DFT results

Q: What does the learned potential PET-MAD, at its own relaxed structure and not DFT's give for Ag5Al2B3O10 (C2)?
A: The volume in a learned potential, at its own relaxed structure is 11.38 Å³ per atom, the formation energy in a learned potential, at its own relaxed structures is -1.790 eV per atom and the energy above rivals in a learned potential, at its own relaxed structures is 97 meV per atom.

Q: What does the learned potential PET-MAD, at its own relaxed structure and not DFT's give for Ir4Ge3 (I-43d)?
A: The volume in a learned potential, at its own relaxed structure is 15.11 Å³ per atom, the formation energy in a learned potential, at its own relaxed structures is 0.207 eV per atom and the energy above rivals in a learned potential, at its own relaxed structures is 493 meV per atom.